First-principles data

According to r2SCAN, Al2O7Ti2 (C2/m) has a cell volume V (44 atoms) of 458.9 Å³.

According to SevenNet-0 (machine-learned potential), GdNiSi (I41md) has a cell volume V of 221.6 Å³, a number of formula units Z of 4 and a volume per atom of 18.47 Å³.

At the r2SCAN level, Ag2CdSe4Sn (Ama2) shows a cell volume V of 906.3 Å³, a number of atoms in the cell of 32 and a volume per atom of 28.32 Å³.

At the MACE-MPA-0 (machine-learned potential) level, Cl3Cu2P3Ta2 (Amm2) shows a cell volume V (20 atoms) of 365.1 Å³.

At the r2SCAN level, LiC (Immm) shows a cell volume V of 93.28 Å³ and a number of atoms in the cell of 8.

According to HSE06, AgAsO4Zn (Cmcm) has a cell volume V (28 atoms) of 346.7 Å³ and a volume per atom of 12.38 Å³.

At the r2SCAN level, NiPd4 (R-3m) shows a cell volume V (hexagonal axes) of 214.0 Å³, a number of atoms in the cell of 15 and a volume per atom of 14.27 Å³.

According to PBEsol, Ni8V (I4/mmm) has a cell volume V (18 atoms) of 189.1 Å³ and a volume per atom of 10.51 Å³.

At the BEEF-vdW level, In2NiPdTi2Zn2 (P-4m2) shows a cell volume V (8 atoms) of 131.3 Å³ and a volume per atom of 16.41 Å³.

According to MACE-MPA-0 (machine-learned potential), Cu2MgSi2O6 (R-3) has a cell volume V (hexagonal axes) of 429.9 Å³ and a number of formula units Z of 3.

According to r2SCAN, lutetium monosulfide (LuS) (P63/mmc) has a cell volume V of 78.59 Å³ and a number of atoms in the cell of 4.

According to r2SCAN, Ti2Te (P63/mmc) has a cell volume V of 121.1 Å³ and a number of atoms in the cell of 6.

According to TPSS, hafnium(IV) selenide (HfSe2) (Pca21) has a cell volume V of 274.0 Å³ and a number of atoms in the cell of 12.

At the HSE12s level, Sc6As4TeS (C2/m) shows a cell volume V (24 atoms) of 496.1 Å³ and a volume per atom of 20.67 Å³.

According to Stillinger-Weber (force field), Hg2Se3Zn (I-4m2) has a cell volume V (Z = 2) of 314.7 Å³ and a volume per atom of 26.22 Å³.

At the r2SCAN+rVV10 level, C14H10O2N4 (P-1) shows a cell volume V of 281.7 Å³, a number of formula units Z of 1 and a volume per atom of 9.390 Å³.

According to PET-OMAD-S (machine-learned potential), rocksalt calcium monosulfide (Fm-3m) has a cell volume V of 178.7 Å³ and a number of atoms in the cell of 8.

According to HSE06, Cu8O40RuTi15 (P1) has a cell volume V of 677.1 Å³, a number of atoms in the cell of 64 and a volume per atom of 10.58 Å³.

At the r2SCAN+D3(BJ)-ATM level, AlNbO4 (F-43m) shows a cell volume V of 564.6 Å³ and a number of formula units Z of 4.

According to r2SCAN+rVV10, AlCu5O3S (P-3m1) has a cell volume V (80 atoms) of 1010 Å³.

According to r2SCAN+rVV10, BaGaN (Pmma) has a cell volume V (6 atoms) of 135.8 Å³ and a volume per atom of 22.63 Å³.

At the PET-OMat-S (machine-learned potential) level, Mo9Ta2Ti (Immm) shows a cell volume V of 387.2 Å³, a number of formula units Z of 2 and a volume per atom of 16.13 Å³.

According to r2SCAN, AlLiN2Sr (P21/c) has a cell volume V (Z = 4) of 255.2 Å³ and a volume per atom of 12.76 Å³.

At the WC level, Ru2TiW (P4/mmm) shows a cell volume V (4 atoms) of 57.60 Å³.